Computed values

According to GFN1-xTB (tight binding), AgCu7 (P-6m2) (remark: without LO-TO splitting) has a maximum zone-center phonon frequency (no LO-TO splitting) of 236 cm⁻¹.

According to PBEsol, PbTe3 (P4/mmm) (remark: doubtful: the k-mesh, or the interpolation on it, may be too coarse) has a mean density of states in a window of roughly ±0.2 eV centred on E_F of 0.428 states/eV per atom and an average band velocity magnitude at E_F of 10.79 10⁵ m/s.

According to r2SCAN+rVV10, the (110) surface of HgAl2Te4 (Pc) has a specific surface energy of 0.45 J m⁻².

At the PBEsol level, Zn2Ni2NbTi (P-3m1, trigonal) (20 GPa) shows a lowest optical phonon frequency at Γ (imaginary shown as negative) of 109.3 cm⁻¹.

At the r2SCAN+U level, Cs2CeCu3F12 (R-3m) shows a formation energy relative to the convex hull of 20 meV/atom and a volumetric mass density of 4.43 g/cm^3.

According to r2SCAN, PtBaH2 (R-3m, rhombohedral) has a directionally averaged hole effective mass (harmonic mean) of 0.644 m₀.

According to SevenNet-l3i5 (machine-learned potential), Sr2LiNTe (P4/mmm, tetragonal) has a lowest optical phonon frequency at Γ (imaginary shown as negative) of 72.27 cm⁻¹.

At the r2SCAN+U+rVV10 level, CsTlMnBr4 (P21/m) shows an average Bader charge of Cs of 0.86 e, an average Bader charge of Tl of 0.70 e, an average Bader charge of Mn of 1.27 e and an average Bader charge of Br of -0.71 e.

At the r2SCAN+rVV10 level, C9H15ClN2O3 (P2_1, monoclinic) shows an energy separation between the two highest valence bands of 0.26 eV.

At the r2SCAN level, Mo8WTa3 (Immm, orthorhombic) shows a Ta 5d partial density of states at the Fermi level per eV per Ta atom of 0.35, a W 5d partial density of states at the Fermi level per eV per W atom of 0.36 and a Mo 4d partial density of states at the Fermi level per eV per Mo atom of 0.35.

At the HSE06 + SOC level, valence-band holes in AgBa2Si3 (Fddd, orthorhombic) shows a Seebeck coefficient at 900 K and a carrier concentration of 1e+18 cm⁻³ of -65 uV/K, a Seebeck coefficient at 900 K and a carrier concentration of 1e+19 cm⁻³ of -56 uV/K, a Seebeck coefficient at 900 K and a carrier concentration of 1e+20 cm⁻³ of 38 uV/K and a Seebeck coefficient at 900 K and a carrier concentration of 1e+21 cm⁻³ of 92 uV/K.

At the r2SCAN+DMFT at 600 K with no U on the anions and a fixed double counting, paramagnetic, from the conductivity under 0.5 eV level, Mn2Li2GeAs (P4mm, tetragonal) (double counting: fixed, bands: r2scan, kelvin: 600, wavelength: 5000) shows a DMFT plasma frequency from the optical conductivity below 0.5 eV of 2.58 eV.

According to r2SCAN, Ta2ZnSr3O9 (P-3m1, trigonal) (remark: has imaginary modes) has a clamped-ion dielectric permittivity ε(∞) of 4.20, a refr. index of 2.05, a birefringence of 0.016, an electronic zero-frequency reflectivity R(0) of 0.119, an electronic dipole polarizability of 23.9 Å³ per formula unit and a highest infrared-active longitudinal optical mode frequency of 875 cm⁻¹.

According to HSE06, RuAsTe (P2_1/c, monoclinic) has a formation energy from the elements of -0.61 eV per atom.

According to r2SCAN, Ba2AuZnSn2 (P-6m2) has a g(E_F) of 0.53 per eV per atom.

At the HSE06 level, LuFrO2 (P6_3/mmc, hexagonal) shows a calculated E_gap of 3.80 eV.

At the r2SCAN level, Ba2Ru3Ga8 (C2/m) shows a volumetric mass density of 6.83 g/cm^3, a cohesive energy E_c of 3.93 eV per atom and an electronic DOS g(E_F) of 0.515 per eV per atom.

At the r2SCAN+rVV10 level, Sn5Se6 (C2/m, monoclinic) shows a g(E_F) of 0.33 per eV per atom.

According to r2SCAN, Ca2AlRhO5 (Cmc21) has a static ε_r of 13.0.

At the r2SCAN level, Ga2Zn6Ca (P4/mmm, tetragonal) shows a spectral width of the hyperbolic regime of 0.00 eV and an average imaginary part of the interband relative permittivity (800–2500 nm) of 35.

At the r2SCAN+rVV10 level, PuCdSb2 (P4/nmm) shows a g(E_F) of 0.57 per eV per atom.

According to r2SCAN, Cu3Au-type Ir3Ti has an optical absorption per unit volume of a small spherical particle in water between 400 and 700 nm of 5.3 μm²/μm³ and an optical absorption per unit volume of a small spherical particle in water between 700 and 1350 nm of 4.5 μm²/μm³.

At the r2SCAN level, Li4GeSiO6 (C2, monoclinic) shows an energy separation between the two highest valence bands of 0.09 eV.

According to HSE06, Si incorporated on the Al sublattice in AlCo2Ge (Fm-3m, cubic) (1 in every 8 substituted) (remark: doubtful: it includes the strain energy of another functional's geometry) has a substitution energy of 0.39 eV.

According to r2SCAN, Ga3Ni4Ba2Ge (P-4m2, tetragonal) has a spectral width of the hyperbolic regime of 0.00 eV and an average imaginary part of the interband relative permittivity (800–2500 nm) of 31.

According to r2SCAN+rVV10, C7H7CuNO6 (C2/c, monoclinic) has an in-plane m_e* of 5.6 m₀, a density of states effective mass for electrons of 2.5 m₀, a 300 K effective density of conduction-band states N_C of 1e+20 cm⁻³, a splitting between the lowest CB and the next like-spin CB of 0.06 eV, an energy of the opposite-spin conduction band minimum above the CBM of 1.08 eV and a m_h of 13 m₀.

At the r2SCAN level, Zr2FeNiSb2 (R3m) (at 300 K) shows a 50% quantile of the κ_L-weighted phonon frequency distribution for a 100 nm grain size of 111 cm⁻¹ and a 90% quantile of the κ_L-weighted phonon frequency distribution for a 100 nm grain size of 170 cm⁻¹.

At the r2SCAN+rVV10 level, amorphous Sn0.58In0.31Ge0.11O1.85 (remark: a learned potential made the glass) shows a gravimetric density of 6.440 g/cm^3, a Young's modulus E of 114.182 GPa, a mean cation coordination number of 5.678, a mean bond distance of 2.075 Å and an energy of formation of -1.753 eV per atom.

According to r2SCAN, In3Ta4Zr2C3 (C2/c, monoclinic) has a Zr 4d partial density of states at the Fermi level per eV per Zr atom of 0.40, a Ta 5d partial density of states at the Fermi level per eV per Ta atom of 0.49, an In 5s partial density of states at the Fermi level per eV per In atom of 0.010, an In 5p partial density of states at the Fermi level per eV per In atom of 0.14 and a C 2p partial density of states at the Fermi level per eV per C atom of 0.057.

At the r2SCAN+U level, NaCu3F7 (C2/c) shows a principal component of the electric field gradient at the sodium site of 0.73 ×10²¹ V/m², an EFG asymmetry parameter η at the Na site of 0.91, an absolute value of the nuclear quadrupole coupling constant of sodium of 1.85 MHz and a highest NQR transition frequency for Na of 1.04 MHz.

According to PBEsol, Ba incorporated on the Rb sublattice in VRb2Cl4Br2 (I4/mmm, tetragonal) (1 in every 8 substituted) has a mean density of states in a window of roughly ±0.4 eV centred on E_F of 0.442 states/eV per atom, a degree of spin polarisation around E_F of 99.90 %, a total spin magnetic moment of the cell of 5 Bohr magnetons and a highest spin magnetic moment among all atomic sites of 1.183 Bohr magnetons.

According to r2SCAN+U+rVV10, WVO5 (P4/n, tetragonal) has a magnetic moment per atom of 0.00 μB/atom.